According to r²SCAN, Ag4 Ba1 (Fmmm) has an E_form of -0.2 eV per atom.